Within r2SCAN+rVV10, Rb2ErPuTe4 (space group P2/m) is found to have an Er–Te nearest-neighbor distance of 3.07 angstrom, a Pu–Te nearest-neighbor distance of 3.15 angstrom and a Rb–Te nearest-neighbor distance of 3.59 angstrom.

monoclinic La₄IrIn (space group C2/c) was studied in r²SCAN, where its La–Ir nearest-neighbor distance equals 2.88 angstrom and its La–In nearest-neighbor distance equals 3.33 angstrom.

LuPdAs (space group P-62m) was studied in r²SCAN, where its Pd–As nearest-neighbor distance equals 2.59 angstrom and its Lu–As nearest-neighbor distance equals 2.81 angstrom.

Within r²SCAN, La2Ni9In (space group Cmmm) is found to have a shortest Ni–Ni distance of 2.41 angstrom, a Ni–In nearest-neighbor distance of 2.55 angstrom and a La–Ni nearest-neighbor distance of 2.82 angstrom.

tetragonal Y₅Ni₂Au (space group I4/mcm) was studied in r²SCAN, where its shortest Ni–Ni distance equals 2.68 angstrom, its Y–Ni nearest-neighbor distance equals 2.85 angstrom and its Y–Au nearest-neighbor distance equals 3.20 angstrom.

Within r2SCAN+rVV10, rhombohedral Sb₄Te₂Se (space group R-3m) is found to have a shortest Sb–Sb distance of 2.90 angstrom, a Sb–Te nearest-neighbor distance of 2.98 angstrom and a Sb–Se nearest-neighbor distance of 3.01 angstrom.

Within r²SCAN, Li4CrWPo2O12 (space group P1) is found to have a Cr–O nearest-neighbor distance of 1.61 angstrom, a W–O nearest-neighbor distance of 1.79 angstrom, a Li–O nearest-neighbor distance of 1.88 angstrom and a Po–O nearest-neighbor distance of 2.00 angstrom.

Within r2SCAN+U, monoclinic Ag₃FeBr₂F₆ (space group C2) is found to have a Fe–F nearest-neighbor distance of 1.89 angstrom, an Ag–F nearest-neighbor distance of 2.26 angstrom and an Ag–Br nearest-neighbor distance of 2.59 angstrom.

orthorhombic Y₃Au₂Ga₉ (space group Immm) was studied in r²SCAN, where its shortest Ga–Ga distance equals 2.49 angstrom, its Au–Ga nearest-neighbor distance equals 2.60 angstrom and its Y–Ga nearest-neighbor distance equals 3.03 angstrom.

Within r²SCAN, MnPd15Sb4 (space group P4/mmm) is found to have a Pd–Sb nearest-neighbor distance of 2.74 angstrom, a Mn–Pd nearest-neighbor distance of 2.77 angstrom and a shortest Pd–Pd distance of 2.77 angstrom.

Within r²SCAN, CaAu6Zn3 (space group P1) is found to have an Au–Zn nearest-neighbor distance of 2.61 angstrom and a Ca–Zn nearest-neighbor distance of 3.14 angstrom.

Within r²SCAN, ScMgB4 (space group P6/mmm) is found to have a shortest B–B distance of 1.80 angstrom, a Sc–B nearest-neighbor distance of 2.50 angstrom and a Mg–B nearest-neighbor distance of 2.53 angstrom.

Within r²SCAN, BaSr5Ga4 (space group C2/m) is found to have a Sr–Ga nearest-neighbor distance of 3.22 angstrom and a Ba–Ga nearest-neighbor distance of 3.40 angstrom.

monoclinic Rb₂SrCd₂Te₄ (space group C2/m) was studied in r2SCAN+rVV10, where its Cd–Te nearest-neighbor distance equals 2.76 angstrom, its Sr–Te nearest-neighbor distance equals 3.28 angstrom and its Rb–Te nearest-neighbor distance equals 3.74 angstrom.

rhombohedral KAg₂PuCl₆ (space group R-3) was studied in r2SCAN+rVV10, where its Ag–Cl nearest-neighbor distance equals 2.68 angstrom, its Pu–Cl nearest-neighbor distance equals 2.72 angstrom and its K–Cl nearest-neighbor distance equals 3.05 angstrom.

rhombohedral Ba₆Ca (space group R-3m) was studied in r²SCAN, where its shortest Ba–Ba distance equals 4.24 angstrom and its Ba–Ca nearest-neighbor distance equals 4.24 angstrom.

orthorhombic S₂Cl₂ (space group Fdd2) was studied in r2SCAN+rVV10, where its shortest S–S distance equals 1.93 angstrom and its S–Cl nearest-neighbor distance equals 2.10 angstrom.

Within r²SCAN, tetragonal Ba₈Ag (space group I4/mmm) is found to have a Ba–Ag nearest-neighbor distance of 3.80 angstrom and a shortest Ba–Ba distance of 4.17 angstrom.

monoclinic Ag₆Cl₅F (space group C2/m) was studied in r²SCAN, where its Ag–F nearest-neighbor distance equals 2.52 angstrom and its Ag–Cl nearest-neighbor distance equals 2.70 angstrom.

monoclinic Co₂Rh₅Pt₅ (space group C2/m) was studied in r²SCAN, where its Rh–Pt nearest-neighbor distance equals 2.65 angstrom, its Co–Rh nearest-neighbor distance equals 2.66 angstrom, its shortest Pt–Pt distance equals 2.67 angstrom, its shortest Rh–Rh distance equals 2.68 angstrom and its Co–Pt nearest-neighbor distance equals 2.69 angstrom.

Within r2SCAN+rVV10, cubic MgS (space group Pm-3n) is found to have a Mg–S nearest-neighbor distance of 2.45 angstrom.

Within r²SCAN, YScNi2 (space group P4/mmm) is found to have a Sc–Ni nearest-neighbor distance of 2.72 angstrom and an Y–Ni nearest-neighbor distance of 2.93 angstrom.

monoclinic SrCaMgSi₂O₇ (space group P2₁) was studied in r²SCAN, where its Si–O nearest-neighbor distance equals 1.60 angstrom, its Mg–O nearest-neighbor distance equals 1.93 angstrom, its Ca–O nearest-neighbor distance equals 2.39 angstrom and its Sr–O nearest-neighbor distance equals 2.54 angstrom.

Within r²SCAN, EuGe2-type BaSi₂ is found to have a shortest Si–Si distance of 2.44 angstrom and a Ba–Si nearest-neighbor distance of 3.31 angstrom.

tetragonal CrRh₆Zn (space group P4/mmm) was studied in r²SCAN, where its Cr–Rh nearest-neighbor distance equals 2.66 angstrom, its shortest Rh–Rh distance equals 2.66 angstrom and its Rh–Zn nearest-neighbor distance equals 2.68 angstrom.

CaMnInCl5 (space group C2/c) was studied in r2SCAN+U+rVV10, where its Mn–Cl nearest-neighbor distance equals 2.38 angstrom, its Ca–Cl nearest-neighbor distance equals 2.64 angstrom and its In–Cl nearest-neighbor distance equals 2.92 angstrom.

monoclinic C₁₃H₁₅NO₄S (space group P2₁) was studied in r2SCAN+rVV10, where its H–N nearest-neighbor distance equals 1.02 angstrom, its C–H nearest-neighbor distance equals 1.08 angstrom, its C–O nearest-neighbor distance equals 1.21 angstrom, its C–N nearest-neighbor distance equals 1.33 angstrom, its shortest C–C distance equals 1.39 angstrom and its C–S nearest-neighbor distance equals 1.66 angstrom.

Within r²SCAN, rhombohedral Tl₆WO₁₂ (space group R-3) is found to have a W–O nearest-neighbor distance of 1.93 angstrom and a Tl–O nearest-neighbor distance of 2.13 angstrom.

rhombohedral Tl₂BaSe₂ (space group R-3m) was studied in r2SCAN+rVV10, where its Tl–Se nearest-neighbor distance equals 3.08 angstrom and its Ba–Se nearest-neighbor distance equals 3.26 angstrom.

Within r²SCAN, orthorhombic HfAuZn₂ (space group Cmcm) is found to have a shortest Zn–Zn distance of 2.45 angstrom, an Au–Zn nearest-neighbor distance of 2.58 angstrom and a Hf–Zn nearest-neighbor distance of 2.91 angstrom.

Within r2SCAN+rVV10, monoclinic Ba₃OS₂ (space group C2/c) is found to have a Ba–O nearest-neighbor distance of 2.44 angstrom and a Ba–S nearest-neighbor distance of 3.13 angstrom.

La3Zn2Al9 (space group Immm) was studied in r²SCAN, where its Zn–Al nearest-neighbor distance equals 2.58 angstrom, its shortest Al–Al distance equals 2.68 angstrom and its La–Al nearest-neighbor distance equals 3.23 angstrom.